Calculated properties

With PBEsol, we obtain for Hf4SnGeSi2O16 in P-4m2 a cell volume V of 275.4 Å³ and a number of formula units Z of 1.
Calculations on tetragonal Al2Ru3Si in P4/mmm with r2SCAN yield a unit cell volume of 77.38 Å³, a number of atoms in the cell of 6 and a volume per atom of 12.90 Å³.
With PET-OMat-S (machine-learned potential), we obtain for tetragonal BrCo2Na5S4 in I4mm a unit cell volume of 524.7 Å³ and a number of atoms in the cell of 24.
Calculations on wurtzite zinc telluride with PBE yield a unit cell volume (4 atoms) of 119.3 Å³ and a volume per atom of 29.82 Å³.
Calculations on monoclinic H4LiRbZn in P21/m with r2SCAN yield a cell volume V (14 atoms) of 198.8 Å³.
Calculations on ErCo(CN)6·4H2O in Cmcm with r2SCAN+rVV10 yield a unit-cell volume (104 atoms) of 1192 Å³.
Calculations on tetragonal BeP2O6 (beryllium metaphosphate) in I-42m with r2SCAN yield a cell volume (Z = 4) of 554.4 Å³.
With rev-vdW-DF2, we obtain for trigonal Al2Mg2Te5 in P-3m1 a conventional cell volume (Z = 1) of 270.8 Å³.
Calculations on tetragonal Cd3KLiS4 in I-4m2 with HSEsol yield a conventional cell volume (18 atoms) of 434.3 Å³.
Calculations on hexagonal MoS4W in P-6m2 with LDA yield a unit cell volume (6 atoms) of 101.2 Å³.
Calculations on triclinic AlCl4Hg2 in P-1 with r2SCAN+D4 yield a unit-cell volume of 388.6 Å³ and a number of atoms in the cell of 14.
With PBEsol, we obtain for rhombohedral La2O6PtSi in R-3 a cell volume V (hexagonal axes, Z = 3) of 359.2 Å³.
With vdW-DF3-opt2, we obtain for LiCuPO4 in I-4 a volume of the conventional unit cell of 161.6 Å³, a number of formula units Z of 2 and a volume per atom of 11.54 Å³.
Calculations on tetragonal CSi5 in I-4m2 with SevenNet-0 (machine-learned potential) yield a unit cell volume of 193.8 Å³, a number of formula units Z of 2 and a volume per atom of 16.15 Å³.
Calculations on hexagonal Mg3O4Zn in P-6m2 with PBEsol yield a unit cell volume (8 atoms) of 89.00 Å³ and a volume per atom of 11.13 Å³.
Calculations on Sr2PdZn3 in Fmmm with r2SCAN yield a volume of the unit cell of 1175 Å³ and a number of atoms in the cell of 48.
With PBEsol, we obtain for monoclinic GeSc2Se4 in C2/m a volume of the unit cell (Z = 2) of 330.8 Å³.
Calculations on monoclinic Ag3BiIn2O6 in C2/m with MACE-MPA-0 (machine-learned potential) yield a volume of the conventional unit cell (24 atoms) of 396.6 Å³.
Calculations on triclinic AsRu4S4Sb3 in P1 with PET-OMAD-S (machine-learned potential) yield a volume of the conventional unit cell (12 atoms) of 211.1 Å³.
With EAM (force field), we obtain for triclinic Co4Pt7 in P-1 a volume of the unit cell (Z = 1) of 148.1 Å³.
With PET-MAD-S 1.6 (machine-learned potential), we obtain for rhombohedral NTi3 in R-3c a volume of the conventional unit cell (hexagonal axes, 24 atoms) of 330.7 Å³ and a volume per atom of 13.78 Å³.
Calculations on tetragonal Ge2HfO8Zr in I-4m2 with r2SCAN+D3(BJ)-ATM yield a cell volume of 279.3 Å³, a number of atoms in the cell of 24 and a volume per atom of 11.64 Å³.
Calculations on Cr3AlB4 in Pmmm with r2SCAN yield a conventional cell volume of 68.75 Å³ and a number of atoms in the cell of 8.
Calculations on hexagonal AuCs3S in P63/mmc with PBEsol yield a cell volume of 488.2 Å³ and a number of formula units Z of 2.
With r2SCAN, we obtain for orthorhombic LiMo2N4V in Pnnm a conventional cell volume of 149.1 Å³, a number of formula units Z of 2 and a volume per atom of 9.320 Å³.
Calculations on tetragonal HgSe4SiTl2 in I-42m with MACE-MPA-0 (machine-learned potential) yield a unit cell volume (16 atoms) of 471.8 Å³ and a volume per atom of 29.49 Å³.
With r2SCAN, we obtain for monoclinic Cs8La10N2S17 in Cm a unit cell volume of 2290 Å³ and a number of atoms in the cell of 74.
With r2SCAN+SOC, we obtain for orthorhombic N2NbV in Pmm2 a unit cell volume (4 atoms) of 38.91 Å³.
With PBEsol, we obtain for hexagonal Ag6AlGa3Sr2 in P-6m2 a volume of the conventional unit cell of 241.7 Å³, a number of atoms in the cell of 12 and a volume per atom of 20.14 Å³.
With PET-OMat-S (machine-learned potential), we obtain for cubic CrAs2 (chromium diarsenide) in Pa-3 a cell volume of 228.5 Å³ and a number of atoms in the cell of 12.
With PBEsol, we obtain for monoclinic Co4FeNi8 in C2/m a unit cell volume (Z = 2) of 271.7 Å³.
Calculations on orthorhombic Al3Cu2Ir2Pt in Cmm2 with vdW-DF3-opt2 yield a cell volume V of 218.5 Å³, a number of formula units Z of 2 and a volume per atom of 13.66 Å³.